Computed values

MnCoPtSi [F-43m, cubic]
functional: r²SCAN
volume of the unit cell (16 atoms): 208.3 Å³
volume per atom: 13.02 Å³

MgInSbTe [R3m]
functional: r²SCAN+rVV10
unit cell volume (hexagonal axes, Z = 3): 411.2 Å³
volume per atom: 34.27 Å³

CdIrF6 [R-3, rhombohedral]
functional: SevenNet-0 (machine-learned potential)
conventional cell volume (hexagonal axes): 373.2 Å³
number of formula units Z: 3

Ca3Al2Ge2 [Immm, orthorhombic]
functional: GGA-PBE
unit cell volume: 351.0 Å³
number of formula units Z: 2

K2PaOs3O12 [R-3m, rhombohedral]
functional: r²SCAN
unit-cell volume (hexagonal axes): 834.8 Å³
number of formula units Z: 3

Bi4As2TeSe3 [Cm]
functional: r²SCAN
volume of the conventional unit cell: 599.5 Å³
number of formula units Z: 2

ScZrTe [P4/nmm]
functional: r²SCAN+SOC
unit cell volume: 136.8 Å³
number of formula units Z: 2

HgGa2GeP4 [I-42m, tetragonal]
functional: r²SCAN
volume of the conventional unit cell: 339.8 Å³
number of formula units Z: 2
volume per atom: 21.24 Å³

nickel monophosphide [Pbca, orthorhombic]
functional: GGA-PBEsol
cell volume: 196.1 Å³
number of atoms in the cell: 16

LiYbH3 [Pnma, orthorhombic]
functional: r²SCAN
unit cell volume: 199.2 Å³
number of atoms in the cell: 20

Mg2Cd2SeTe3 [Fmm2, orthorhombic]
functional: GGA-PBEsol
unit cell volume (32 atoms): 1024 Å³

ZnB12O14(OH)10 [P21/c, monoclinic]
functional: rev-vdW-DF2
unit cell volume: 839.4 Å³
number of atoms in the cell: 94

Zr6N5 [C2/m, monoclinic]
functional: r²SCAN
unit-cell volume (Z = 2): 290.6 Å³

FeNi2P2O8 [P21/c, monoclinic]
functional: PBE+U
cell volume V (26 atoms): 297.4 Å³
volume per atom: 11.44 Å³

VIr3 [I4/mmm, tetragonal]
functional: r²SCAN+rVV10
volume of the unit cell: 109.9 Å³
number of formula units Z: 2

Ni5Pt3O12 [R3c, rhombohedral]
functional: r²SCAN+U
unit cell volume (hexagonal axes, 120 atoms): 1222 Å³

HgPdBr4 [P21/c, monoclinic]
functional: r²SCAN+rVV10
volume of the conventional unit cell: 332.0 Å³
number of formula units Z: 2

FeSi-type OsSi [P213]
functional: PET-MAD (a learned potential that was trained on r²SCAN), at its own relaxed structure and not DFT's
conventional cell volume: 107.4 Å³
number of formula units Z: 4

KFeCoAs2 [P4/nmm, tetragonal]
functional: r²SCAN
unit-cell volume: 201.1 Å³
number of atoms in the cell: 10

HfZrTi2O8 [I-4, tetragonal]
functional: GGA-PBE
volume of the unit cell: 261.6 Å³
number of formula units Z: 2
volume per atom: 10.90 Å³

Au4Cu3Zn [I4/mmm]
functional: MS-B86bl
unit cell volume: 232.9 Å³
number of formula units Z: 2

PdB [P63/mmc, hexagonal]
functional: r²SCAN
unit cell volume: 43.00 Å³
number of formula units Z: 2

ZnPt3O6 [Cmmm, orthorhombic]
functional: r²SCAN
conventional cell volume (20 atoms): 224.6 Å³
volume per atom: 11.23 Å³

HfIr3Ge4 [Pm, monoclinic]
functional: PET-OMat-S (machine-learned potential)
unit cell volume: 136.1 Å³
number of atoms in the cell: 8

Ti8P2Sb5As [Fmm2, orthorhombic]
functional: GGA-PBEsol
cell volume: 1234 Å³
number of atoms in the cell: 64
volume per atom: 19.28 Å³

FeCoZnSi [F-43m, cubic]
functional: SCAN
conventional cell volume (Z = 4): 187.3 Å³

CoAgCu [P3m1, trigonal]
functional: optB88-vdW
volume of the unit cell (3 atoms): 41.11 Å³

Cs4I3Cl [Im-3m]
functional: GGA-PBE
cell volume: 719.5 Å³
number of formula units Z: 2

Mn2CoZn [F-43m, cubic]
functional: r²SCAN
remark: not the ground state
unit cell volume: 206.6 Å³
number of formula units Z: 4

AgAuAl2Se4 [I-4]
functional: PET-OMat-S (machine-learned potential)
cell volume: 402.0 Å³
number of atoms in the cell: 16

MnRh3Al4 [Pmmm]
functional: r²SCAN
unit-cell volume: 106.9 Å³
number of formula units Z: 1

Cs2SnI6 [Fm-3m]
functional: PET-MAD-S 1.6 (machine-learned potential)
volume of the unit cell (36 atoms): 1618 Å³